formula	symmetry	system	functional	volume change [%]
Ga₂AlP₂As	#164	at a pressure of 3 GPa	PBEsol	-2.920
ScAlN2	P-4m2	at 8 GPa	r²SCAN	-4.157
calcite calcium carbonate	-	at a pressure of 2.5 GPa	r²SCAN	-2.909
HfTaV₂O₆ (hafnium tantalum vanadium oxide)	#146	at a pressure of 15 GPa	r²SCAN	-6.606
ordered W₀.₅Mo₀.₅Si₁.₇₅Ge₀.₂₅	#107	at a pressure of 3 GPa	r²SCAN	-1.318
Nb₄TiC₃ (niobium titanium carbide)	#194	at a pressure of 4 GPa	r²SCAN	-1.750
intermetallic ScPt₂Cd	#123	at a pressure of 5 GPa	r²SCAN	-2.962
MoCo2Pt	I4/mmm	at 10 GPa	PBEsol	-3.454
Al₆NP₄As	#156	at a pressure of 6 GPa	HSE06	-5.495
intermetallic HfAg₂	#129	at a pressure of 5 GPa	r²SCAN	-4.067